Computed values

Within DFT (r2SCAN), cubic B3 N6 Na1 Sr4 (#229) is found to have a heat capacity at constant volume (50 K) of 53 J/(mol K), a heat capacity at constant volume (100 K) of 139 J/(mol K), a heat capacity at constant volume (200 K) of 223 J/(mol K), a heat capacity at constant volume (298 K) of 259 J/(mol K), a heat capacity at constant volume (600 K) of 308 J/(mol K) and a heat capacity at constant volume (1000 K) of 330 J/(mol K).

hexagonal dysprosium nickel gallium sulfide Dy3NiGaS7 (#173) was studied in DFT (r2SCAN), where its heat capacity at constant volume (50 K) equals 74 J/(mol K), its heat capacity at constant volume (100 K) equals 166 J/(mol K), its heat capacity at constant volume (200 K) equals 248 J/(mol K), its heat capacity at constant volume (298 K) equals 274 J/(mol K), its heat capacity at constant volume (600 K) equals 293 J/(mol K) and its heat capacity at constant volume (1000 K) equals 296 J/(mol K).

Within r2SCAN+U, trilayer nickelate La4Ni3O8 is found to have a heat capacity at constant volume (50 K) of 63 J/(mol K), a heat capacity at constant volume (100 K) of 160 J/(mol K), a heat capacity at constant volume (200 K) of 273 J/(mol K), a heat capacity at constant volume (298 K) of 320 J/(mol K), a heat capacity at constant volume (600 K) of 358 J/(mol K) and a heat capacity at constant volume (1000 K) of 369 J/(mol K).

monoclinic C14H10HgN6S2 (#15) was studied in r2SCAN+rVV10, where its heat capacity at constant volume (50 K) equals 109 J/(mol K), its heat capacity at constant volume (100 K) equals 182 J/(mol K), its heat capacity at constant volume (200 K) equals 277 J/(mol K), its heat capacity at constant volume (298 K) equals 360 J/(mol K), its heat capacity at constant volume (600 K) equals 548 J/(mol K) and its heat capacity at constant volume (1000 K) equals 667 J/(mol K).